First-principles data

tetragonal H$_{9}$Li$_{5}$Pt$_{2}$ (I4/mcm) was studied in DFT (r2SCAN), where its volume of the conventional unit cell (64 atoms) equals 585.0 Å³. Within r²SCAN+U, trigonal MnO$_{6}$SnTe (P$\bar{3}$1c) is found to have a volume of the conventional unit cell of 220.5 Å³, a number of atoms in the cell of 18 and a volume per atom of 12.25 Å³.